Calculated properties

Formula  Symmetry  Theory  Magnetic moment [μB per formula unit]
TlCuCdTe2  Pnma, orthorhombic  r²SCAN  0.00